Formula  Symmetry  Functional  Result
IrZnSn  P4/nmm  DFT-r2SCAN  states at the Fermi level per eV per atom of its element (Ir 5d) 0.27; states at the Fermi level per eV per atom of its element (Zn 3d) 0.011; states at the Fermi level per eV per atom of its element (Sn 5s) 0.035; states at the Fermi level per eV per atom of its element (Sn 5p) 0.34
Zr2Ni3CuAl2  P3m1  DFT-r2SCAN  states at the Fermi level per eV per atom of its element (Zr 4d) 0.56; states at the Fermi level per eV per atom of its element (Ni 3d) 0.25; states at the Fermi level per eV per atom of its element (Cu 3d) 0.065; states at the Fermi level per eV per atom of its element (Al 3p) 0.29
Dy2CoGe2  C2/m  DFT-r2SCAN  states at the Fermi level per eV per atom of its element (Dy 5d) 0.65; states at the Fermi level per eV per atom of its element (Co 3d) 0.58; states at the Fermi level per eV per atom of its element (Ge 4s) 0.014; states at the Fermi level per eV per atom of its element (Ge 4p) 0.15
HfVCo  Imma  DFT-r2SCAN  states at the Fermi level per eV per atom of its element (Hf 5d) 0.49; states at the Fermi level per eV per atom of its element (V 3d) 0.88; states at the Fermi level per eV per atom of its element (Co 3d) 0.58
RbPdNp2S4  Cmcm  DFT-r2SCAN  states at the Fermi level per eV per atom of its element (Pd 4d) 0.44; states at the Fermi level per eV per atom of its element (Np 6d) 0.045; states at the Fermi level per eV per atom of its element (Np 5f) 0.34; states at the Fermi level per eV per atom of its element (S 3p) 0.10
LaZnAsN  P6_3mc  DFT-r2SCAN  states at the Fermi level per eV per atom of its element (La 5d) 0.21; states at the Fermi level per eV per atom of its element (La 4f) 0.12; states at the Fermi level per eV per atom of its element (Zn 3d) 0.11; states at the Fermi level per eV per atom of its element (As 4s) 0.008; states at the Fermi level per eV per atom of its element (As 4p) 1.58; states at the Fermi level per eV per atom of its element (N 2p) 1.16
Ba3O  Cmme  r²SCAN+rVV10  states at the Fermi level per eV per atom of its element (Ba 5d) 0.79; states at the Fermi level per eV per atom of its element (O 2p) 0.039
ErPd2Ge  Pnma  DFT-r2SCAN  states at the Fermi level per eV per atom of its element (Er 5d) 0.37; states at the Fermi level per eV per atom of its element (Pd 4d) 0.15; states at the Fermi level per eV per atom of its element (Ge 4s) 0.016; states at the Fermi level per eV per atom of its element (Ge 4p) 0.33
BiSn2Te3  Immm  r²SCAN+rVV10  states at the Fermi level per eV per atom of its element (Bi 6s) 0.006; states at the Fermi level per eV per atom of its element (Bi 6p) 0.97; states at the Fermi level per eV per atom of its element (Sn 5s) 0.019; states at the Fermi level per eV per atom of its element (Sn 5p) 0.39; states at the Fermi level per eV per atom of its element (Te 5s) 0.052; states at the Fermi level per eV per atom of its element (Te 5p) 0.11
Ca2ZnSb  Amm2  r²SCAN+rVV10  states at the Fermi level per eV per atom of its element (Ca 3d) 0.27; states at the Fermi level per eV per atom of its element (Zn 3d) 0.003; states at the Fermi level per eV per atom of its element (Sb 5s) 0.008; states at the Fermi level per eV per atom of its element (Sb 5p) 0.038
Sc8Cu2Zn  C2/m  DFT-r2SCAN  states at the Fermi level per eV per atom of its element (Sc 3d) 0.92; states at the Fermi level per eV per atom of its element (Cu 3d) 0.082; states at the Fermi level per eV per atom of its element (Zn 3d) 0.025
La2Cu2Zn  C2/c  DFT-r2SCAN  states at the Fermi level per eV per atom of its element (La 5d) 1.34; states at the Fermi level per eV per atom of its element (La 4f) 0.15; states at the Fermi level per eV per atom of its element (Cu 3d) 0.097; states at the Fermi level per eV per atom of its element (Zn 3d) 0.013
HfTiMn  Amm2  DFT-r2SCAN  states at the Fermi level per eV per atom of its element (Hf 5d) 0.84; states at the Fermi level per eV per atom of its element (Ti 3d) 1.03; states at the Fermi level per eV per atom of its element (Mn 3d) 0.69
ZrTi2Ni2  P4/mbm  DFT-r2SCAN  states at the Fermi level per eV per atom of its element (Zr 4d) 0.92; states at the Fermi level per eV per atom of its element (Ti 3d) 0.99; states at the Fermi level per eV per atom of its element (Ni 3d) 0.39
MnTe2  Pnnm  DFT-r2SCAN  states at the Fermi level per eV per atom of its element (Mn 3d) 0.12; states at the Fermi level per eV per atom of its element (Te 5s) 0.007; states at the Fermi level per eV per atom of its element (Te 5p) 0.14
GdAl  Cmcm  DFT-r2SCAN  states at the Fermi level per eV per atom of its element (Gd 5d) 0.44; states at the Fermi level per eV per atom of its element (Gd 4f) 0.024; states at the Fermi level per eV per atom of its element (Al 3p) 0.21
La2Al3Ge  P-6m2  DFT-r2SCAN  states at the Fermi level per eV per atom of its element (La 5d) 0.76; states at the Fermi level per eV per atom of its element (La 4f) 0.061; states at the Fermi level per eV per atom of its element (Al 3p) 0.17; states at the Fermi level per eV per atom of its element (Ge 4s) 0.019; states at the Fermi level per eV per atom of its element (Ge 4p) 0.18
La4BiAs2P  P2/m  r²SCAN+rVV10  states at the Fermi level per eV per atom of its element (P 3p) 0.023
Tl2AgCuCl5  Cmc2_1  r²SCAN+U+rVV10  states at the Fermi level per eV per atom of its element (Tl 6s) 0.40; states at the Fermi level per eV per atom of its element (Tl 6p) 0.033; states at the Fermi level per eV per atom of its element (Ag 4d) 0.90; states at the Fermi level per eV per atom of its element (Cu 3d) 0.59; states at the Fermi level per eV per atom of its element (Cl 3p) 0.48
ordered LaPt2Sb1.5As0.5  P-4m2  DFT-r2SCAN  states at the Fermi level per eV per atom of its element (As 4p) 0.22
SrPd2Sn2  P2_1/m  DFT-r2SCAN  states at the Fermi level per eV per atom of its element (Sr 4d) 0.45; states at the Fermi level per eV per atom of its element (Pd 4d) 0.26; states at the Fermi level per eV per atom of its element (Sn 5s) 0.059; states at the Fermi level per eV per atom of its element (Sn 5p) 0.57
Y2ScAgC  P4/mmm  DFT-r2SCAN  states at the Fermi level per eV per atom of its element (Y 4d) 0.94; states at the Fermi level per eV per atom of its element (Sc 3d) 0.63; states at the Fermi level per eV per atom of its element (Ag 4d) 0.069; states at the Fermi level per eV per atom of its element (C 2p) 0.085
WNi4Rh  C2/m  DFT-r2SCAN  states at the Fermi level per eV per atom of its element (W 5d) 0.87; states at the Fermi level per eV per atom of its element (Ni 3d) 0.78; states at the Fermi level per eV per atom of its element (Rh 4d) 1.10
Co2Ta9S6  P-62m  DFT-r2SCAN  states at the Fermi level per eV per atom of its element (Co 3d) 0.61; states at the Fermi level per eV per atom of its element (Ta 5d) 0.53; states at the Fermi level per eV per atom of its element (S 3p) 0.060